First-principles data

crystal, space group, theory, volume of the conventional unit cell [Å³], number of atoms in the cell
SrMnTeO6, #149, r²SCAN, 121.1, 9